Computed values

We ran PBEsol on HfSnO4 [Pmmm] and found that its volume of the unit cell is 147.5 Å³ and its number of atoms in the cell is 12.